Simulation summary

| Compound | Space group | System | Functional | Remark | Result |
|---|---|---|---|---|---|
| Sr2Zn3Al4Sn | P-4m2 | - | r2SCAN | - | unscreened Drude plasma frequency ħω_p 4.49 eV; lowest principal unscreened plasma frequency 2.16 eV; lowest plasmon frequency 12.55 eV; solar absorptance αs (opaque) 40 %; T_lum (film thickness 10 nm) 16 %; hyperbolic bandwidth 0.00 eV |
| WNi2Al | P63/mmc | - | PBEsol | - | frequency of the lowest Γ-point optical mode (negative values denote imaginary frequencies) 120.3 cm^-1; phonon-limited basal-plane resistivity at 300 K 100.5 micro-ohm cm; e-ph resistivity at 300 K (I ∥ c) 62.52 micro-ohm cm; electron-phonon coupling parameter 0.410; mean free path le of conduction electrons at 300 K 2.167 nm |
| monoclinic MgPd₃Sn₂ | C2/m, No. 12 | - | r2SCAN | - | 4d orbital population per Pd atom (occupied states) 9.4; occupied Pd 4d band centre relative to EF -3.33 eV; 5s orbital population per Sn atom (occupied states) 1.5; occupied Sn 5s band centre relative to EF -7.63 eV; 5p orbital population per Sn atom (occupied states) 2.8; occupied Sn 5p band centre relative to EF -3.32 eV |
| rhombohedral Br₁₂Ca₇S | R3̄, No. 148 | - | r2SCAN+rVV10 | - | ΔE_hull 24 meV atom⁻¹; cohesive energy (E_coh) 4.11 eV per atom; density ρ 3.31 g/cm^3 |
| Ta₀.₈Y₀.₂O₂.₃/1L WS₂ stack | - | - | r2SCAN with hybrid band edges | a learned potential made the glass; this method failed its lab check | conduction-edge offset (barrier for electrons) 1.006 eV; valence-edge offset (barrier for holes) 2.474 eV |
| monoclinic Ag₂AsMg₂O₆ | C2/m, No. 12 | - | r2SCAN | - | elastic constant C44 8.5 GPa; elastic constant C55 25.7 GPa; elastic constant C66 76.4 GPa; elastic constant C15 -6.9 GPa; elastic constant C25 -8.6 GPa; elastic constant C35 -61.4 GPa |
| orthorhombic Rh₂SmSn₄ | Pnma, No. 62 | - | r2SCAN | - | 5d-projected local density of states at the Fermi level per eV per samarium atom 0.39; 4d-projected local density of states at the Fermi level per eV per rhodium atom 0.29; 5s-projected local density of states at the Fermi level per eV per tin atom 0.052; 5p-projected local density of states at the Fermi level per eV per tin atom 0.18 |
| monoclinic BMgNaO₃ | C2/c, No. 15 | - | r2SCAN | - | elastic constant C11 265 GPa; elastic constant C12 87.8 GPa; elastic constant C13 36.8 GPa; elastic constant C22 312 GPa; elastic constant C23 36.0 GPa; elastic constant C33 183 GPa |
| tetragonal InIr₄SnZn₂ | P4/mmm, No. 123 | - | r2SCAN | - | 5d orbital population per Ir atom (occupied states) 8.3; occupied Ir 5d band centre relative to EF -2.92 eV; 3d orbital population per Zn atom (occupied states) 10; occupied Zn 3d band centre relative to EF -7.47 eV; 5s orbital population per In atom (occupied states) 1.2; occupied In 5s band centre relative to EF -7.47 eV |
| sphalerite (SZn) | - | (Ag_{Zn} + Cl_{S}) complex | HSE06 | - | spin magnetic moment in the +1 charge state 1 Bohr magnetons; spin magnetic moment in the 0 charge state 0 Bohr magnetons |
| trigonal O₈P₂PaRb | P3̄, No. 147 | - | HSE06 | - | calculated band-gap energy 4.5 eV |
| orthorhombic Ag₂BaSe₄Si | I222, No. 23 | - | r2SCAN and r2SCAN+rVV10 | signs depend on the cell's orientation | ionic contribution to the electro-optic coefficient r41 -2.31 pm/V; ionic contribution to the electro-optic coefficient r52 -2.19 pm/V; ionic contribution to the electro-optic coefficient r63 -1.25 pm/V |
| hexagonal Ca₃InN₃ | P6₃/m, No. 176 | - | r2SCAN | - | In quadrupolar coupling constant CQ (absolute value) 615 MHz; highest nuclear quadrupole resonance frequency of indium 102 MHz; Vzz(N) 4.63 ×10²¹ V/m²; EFG asymmetry parameter η at the N site 0.01; N quadrupolar coupling constant CQ (absolute value) 2.29 MHz; highest nuclear quadrupole resonance frequency of nitrogen 1.72 MHz |
| trigonal LaMgPd₂Zn₂ | P3̄m1, No. 164 | - | r2SCAN | - | ħω_p 4.64 eV; Fermi velocity vF (rms) 6.24 ×10⁵ m/s; ρ0λ product 15.1 ×10⁻¹⁶ Ω m²; plasma frequency along the direction where it is lowest 3.50 eV; plasma frequency along the direction where it is highest 5.12 eV; product of resistivity and electron mean free path along the most favourable axis 12.6 ×10⁻¹⁶ Ω m² |
| tetragonal ScSn₂Zr₃ | P4̄m2, No. 115 | - | r2SCAN | - | elastic shear modulus 43.5 GPa; tensile modulus 114 GPa; ν 0.31; density ρ 6.65 g/cm^3; bulk modulus under hydrostatic loading 97.6 GPa; universal anisotropy 1.6 |
| Mg2Ag6Zn | P42/mnm | - | r2SCAN | - | volume-normalised absorption cross-section of a small spherical particle in water over 400–700 nm 22 μm²/μm³; volume-normalised absorption cross-section of a small spherical particle in water over 700–1350 nm 0.88 μm²/μm³ |
| orthorhombic Sc₂Si₄W₃ | Pnma, No. 62 | - | r2SCAN | - | elastic constant C44 133 GPa; elastic constant C55 106 GPa; elastic constant C66 101 GPa |
| CsNaRe2O8 | P-3m1 | - | r2SCAN | - | ΔE_hull 14 meV atom⁻¹; cohesive energy (E_coh) 5.30 eV per atom; density ρ 4.28 g/cm^3; formation energy with SOC -1.994 eV per atom |
| tetragonal AuCuGe₂La | I4̄m2, No. 119 | - | MS2 | - | DOS near EF (about ±0.4 eV) 0.263 states/eV per atom |
| monoclinic AsBePSn | Cc, No. 9 | - | HSE06 | - | calculated direct band gap 1.55 eV |
| ZrRuSb | F-43m | - | PBEsol+SOC | - | Tc (μ* = 0.10) 7.8 K; Tc (μ* = 0.16) 4.5 K |
| Ca3SiO | R-3 | - | HSE06 | - | net magnetization 0.0 Bohr magnetons per atom |
| film of cubic FeCo(110) on B1 MgO(100) | - | - | r2SCAN+rVV10 | - | shortest film–substrate distance 2.16 Å; interface dipole Δ 2.16 eV |
| trigonal Al₂Sb₂Te₅ | P3̄m1, No. 164 | - | the RPA on formation and cohesion (on r2SCAN's orbitals) | - | cohesive energy in the random-phase approximation 2.78 eV per atom; ACFDT-RPA formation energy -0.227 eV per atom |
| zavaritskite (BiOF) | P4/nmm | (101) surface, ending in F over O, from the bulk band edges | HSE06 | - | E_vac − E_CBM 3.0 eV |
| LaFe2Ni3 | P6/mmm | - | r2SCAN+SOC | - | anisotropy constant K -3.62 MJ/m³; E_MCA -0.40 meV per magnetic atom; spin contribution to the magnetization 0.93 T |
| double perovskite NdO₆Sr₂Ta | - | Hᵢ | HSE06 | 4f levels left out | (+1/−1) transition level above the valence band 4.12 eV; (+1/−1) transition level below the conduction band 1.15 eV |
| C | Fd-3m | Al on C's site next to interstitial C | HSE06 | - | binding energy of the complex (positive if bound) for Al_{C}⁻¹ + Cᵢ⁺¹ ⇌ (Al_{C}–Cᵢ)⁰ 2.86 eV; binding energy of the complex (positive if bound) for Al_{C}⁻¹ + Cᵢ⁰ ⇌ (Al_{C}–Cᵢ)⁻¹ 1.46 eV; binding energy of the complex (positive if bound) for Al_{C}⁻¹ + Cᵢ⁻¹ ⇌ (Al_{C}–Cᵢ)⁻² 1.72 eV |
| WMoCr2 | Fm-3m | - | r2SCAN | - | spontaneous magnetization 0.061 T; spin polarization at the Fermi level -20 % |
| rhombohedral Ca₃Se₄Sn | R3̄m, No. 166 | (011̄8) surface plane | r2SCAN | - | γ_surf 0.3 J/m2 |
| Sr2ZnWO6 | P21/c | La on Sr's site | HSE06 | further charges may be stable; The perfect crystal gains by a distortion that a defect or a carrier set off in another calculation, so it is probably unstable at 0 K, and these numbers are for the undistorted form | (+1/0) donor level above the valence band 3.92 eV; (+1/0) donor level below the conduction band 0.66 eV |
| rhombohedral Pd₇Sn₂Sr₃ | R3̄m, No. 166 | - | r2SCAN | - | DOS(EF) (with SOC) 0.41 per eV per atom |